Calculated properties

monoclinic BiIn4Te2 (space group C2/m)
functional: r2SCAN+rVV10
unit cell volume: 457.0 Å³
number of atoms in the cell: 14